Computed values

Formula  Space group  System  Method  Isochoric heat capacity at T = 298 K from harmonic lattice dynamics (DFT-PBEsol) [J/(mol K)]
BaCu2ThTe4  C2/m  element: Cu  PBEsol, harmonic, at constant volume  195.2